Calculated properties

When orthorhombic SiTe (space group Cmc21) is calculated with HSE06 with spin-orbit coupling where it matters, at 300 K, the electron density-of-states effective mass (HSE06) is 0.56 m₀.